We ran r²SCAN+rVV10 on C4H4Br2O4 [P21/c] and found that its hole mass along the b-axis is 2.8 m_0, its hole effective mass along [001] is 4.1 m_0 and its mh* normal to the bc plane is 42 m_0. We ran r²SCAN on rhombohedral Al7Au3Lu [R-3c, no. 167] and found that its average imaginary part of the interband relative permittivity (800–2500 nm) is 25. We ran r²SCAN on orthorhombic BeCs2GeO4 [Fddd, no. 70] and found that its convex hull distance ΔE_hull is 69 meV atom⁻¹, its atomization energy per atom is 4.64 eV/atom and its D_calc is 4.43 g/cm^3. When monoclinic CuNi3Ru4 [P2/m, no. 10] is calculated with r²SCAN+rVV10, the electronic DOS in a window of about ±0.4 eV centered on the Fermi energy is 1.230 states/eV per atom. When monoclinic Fe3Li2O14P4 [P21/c, no. 14] is calculated with r²SCAN+U, the max. atomic-sphere spin moment ms is 3.47 Bohr magnetons, the splitting between spin-up and spin-down bands averaged over the top 1 eV of filled states is 0.003 eV, the avg. spin splitting (CBM to CBM + 1 eV) is 0.005 eV and the relative energy of the lowest-lying non-altermagnetic spin structure (lowest altermagnet taken as zero) is 0.4 meV per magnetic atom. We ran HSE on monoclinic O6PtSr2Zn [P21/c, no. 14] and found that its calculated smallest direct gap is 0.68 eV. We ran DFT-LDA on CaPtSiO5 [P-1] (compare: mixture) and found that its V0 (LDA) is 11.06 Å^3/atom and its E_f (LDA) is -2.381 eV/atom. When orthorhombic In5Te3 [Cmcm, no. 63] is calculated with r²SCAN+rVV10, the interband contribution to ε2 at 3 eV is 20 and the interband contribution to ε2 at 5 eV is 5.5. We ran r²SCAN on neutral Mg_Zn (site 1 of 3) in rhombohedral CdMg3O7Zn3 [R3m, no. 160] (42-atom cell) and found that its mean outward NN displacement Δr around the defect is -0.009 Å and its largest atomic shift in the host crystal is 0.015 Å. We ran r²SCAN shifted to the HSE06 gap on cubic palladium diphosphide [Pa-3, no. 205] and found that its long-wavelength index of refraction is 5.13, its high-frequency dielectric constant is 26.3, its refractive index at a wavelength of 589 nm is 4.79, its absorption threshold for vertical transitions at α = 1 μm⁻¹ is 1.09 eV, its calculated excess of the optical onset over the energy gap is 0.72 eV and its absorption threshold for vertical transitions at α = 10 μm⁻¹ is 1.20 eV. When ZrP2S6 [P42/m] is calculated with r²SCAN+SOC, the intrinsic Seebeck coefficient at 900 K with DOS scattering is -620 μV K⁻¹. We ran r²SCAN on trigonal Cd3Hg3S4Te2 [P3m1, no. 156] and found that its lowest ω_opt(Γ) (< 0 if imaginary) is 14.10 cm⁻¹ and its lattice thermal conductivity κ⊥ (normal to c) at 300 K is 1.012 W/m-K. We ran r²SCAN on Sb-121 Moessbauer spectrometry of hexagonal CSb3Zr5 [P63/mcm, no. 193] and found that its isomer shift at Sb nuclei (InSb standard) is 1.77 mm/s, its e²qQ for Sb is 6.62 mm/s, its EFG tensor eigenvalue Vzz for Sb is -15.1 ×10²¹ V/m² and its ηQ(Sb) is 0.89. We ran r²SCAN on tetragonal CuKNa4O2S [P4/mmm, no. 123] and found that its average electron effective mass is 0.81 m_0. We ran r²SCAN on monoclinic AgBa3In3 [C2/m, no. 12] and found that its maximum ρλ over the transport axes is 42.0 ×10⁻¹⁶ Ω m². When monoclinic Co3MgNa2O8 [C2/m, no. 12] is calculated with r²SCAN+U, the convex hull distance ΔE_hull is 49 meV atom⁻¹ and the D_calc is 4.05 g/cm^3. When trigonal AuTbY2Zn2 [P-3m1, no. 164] is calculated with GGA-PBEsol, the cell volume per atom is 22.1 Å^3/atom. When Na on Zn's site next to S on O's site in wurtzite ZnO [P63mc] is calculated with HSE (remark: a level of Na_Zn may be missing), the complex binding energy for Na_Zn[−1] + S_O[0] -> (Na_Zn–S_O)[−1] (positive means attraction) is -0.17 eV. When cubic AlIrRuTi [F-43m, no. 216] is calculated with r²SCAN, the cell volume per atom is 13.9 Å^3/atom. We ran r²SCAN with HSE06 band edges on Ni_Al in hexagonal Al5C3N [P63/mmc, no. 194] (site 4f at 1/3 2/3 0.05, in the growth that favours it most) and found that its ΔHf (EF = E_VBM + Eg/2) is 3.11 eV. When trigonal AgF6SrY [P-31c, no. 163] is calculated with r²SCAN, the bandgap pressure coefficient αP is -19.0 meV/GPa, the calculated bandgap volume deformation potential αV is 0.93 eV, the calculated dE_g^dir/d ln V is 0.93 eV and the bulk modulus B is 48.8 GPa. When orthorhombic perovskite EuNbO3 is calculated with r²SCAN, the EFG tensor eigenvalue Vzz for Eu is -6.30 ×10²¹ V/m², the ηQ(Eu) is 0.48, the Eu quadrupolar coupling constant CQ (absolute value) is 137 MHz, the highest-frequency Eu NQR line is 39.6 MHz, the EFG tensor eigenvalue Vzz for Nb is -0.64 ×10²¹ V/m² and the ηQ(Nb) is 0.23. We ran r²SCAN+rVV10 on trigonal CeI6Pd [P-31m, no. 162] and found that its occupied I 5p band centre relative to the VBM is -2.04 eV. When orthorhombic AlB4Yb [Cmmm, no. 65] is calculated with r²SCAN (remark: metallic, and in good metals electrons carry most of the heat), the Pugh's ductility index (B/G) is 1.10, the longitudinal speed of sound is 7.55 km/s, the shear wave velocity is 4.84 km/s, the average sound velocity is 5.31 km/s, the TD is 737 K and the lower limit of lattice thermal conductivity is 2.1 W/m-K. We ran r²SCAN+rVV10 on the Pm-3m TmIn3 (110)/I-42d AgAlSe2 (101) interface (remark: this method failed a lab check: work of separation) and found that its interfacial work of separation is 1.47 J m⁻². When Se_Al in chalcopyrite copper aluminum selenide is calculated with r²SCAN with HSE06 band edges, the Franck–Condon relaxation energy on hole trapping by the -1 charge state is 0.22 eV, the mean phonon energy of the q → q + 1 hole-capture transition with q = -1 is 17 meV and the emission bandwidth at 300 K for hole capture by a center of charge -1 is 0.25 eV. We ran HSE on rhombohedral Cl6KNaSr2 [R3, no. 146] (-0.8% biaxial strain in the (10-10) plane) (remark: doubtful) and found that its orientationally averaged effective hole mass (harmonic average) is 1.665 m_0. When orthorhombic AgK2P [Cmcm, no. 63] is calculated with r²SCAN+SOC (remark: The undoped crystal's own electrons and holes change the coefficient by 10 μV/K or more up to 10¹⁸ per cm³ at 900 K, and the second set's often at heavier doping and lower temperature too. Those values hang on the gap, and on giving electrons and holes the same relaxation time. r2SCAN usually makes a gap too narrow. HSE06 gives these bands a gap of 1.83 eV), the ni at 900 K is 2.2e+16 cm^-3. We ran r²SCAN+U+rVV10 on triclinic Cl6K2PbV [P-1, no. 2] and found that its convex hull distance ΔE_hull is 47 meV atom⁻¹, its D_calc is 3.30 g/cm^3 and its E_form (SOC) is -1.742 eV/atom. When triclinic C15H15AsMoO3Si [P-1, no. 2] is calculated with r²SCAN+rVV10, the average electron effective mass is 12.00 m_0. When Nb2V3Sb4 [C2/m] (double counting: fixed, bands: pbesol, kelvin: 600) is calculated with PBEsol+DMFT at 600 K with a fixed double counting, the proportion of states on the magnetic ions at the poorer edge of the DMFT band gap, defined as 0 if the gap is absent or set by a broad band is 0.00 %. We ran r²SCAN on rhombohedral P2Se6Si [R3, no. 146] (remark: signs depend on the cell's orientation) and found that its second harmonic generation (SHG) coefficient d22 is -57.8 pm/V, its second harmonic generation (SHG) coefficient d33 is -8.68 pm/V, its second harmonic generation (SHG) coefficient d11 is -1.80 pm/V and its second harmonic generation (SHG) coefficient d31 is 0.39 pm/V.